MnTa$_2$Si$_4$N$_9$ (space group P3m1)
functional: r²SCAN
volume of the unit cell (Z = 1): 169.0 Å³
volume per atom: 10.56 Å³

CaMnFeAs$_2$ (space group I$\bar{4}$m2)
functional: PBEsol
volume of the unit cell: 166.7 Å³
number of atoms in the cell: 10
volume per atom: 16.67 Å³

AgInAl3 (space group I4mm)
functional: HSE06
volume of the unit cell (Z = 2): 197.3 Å³
volume per atom: 19.73 Å³

RhPd2Ni (space group Pmm2)
functional: PET-OMat-S (machine-learned potential)
volume of the unit cell: 56.06 Å³
number of formula units Z: 1
volume per atom: 14.02 Å³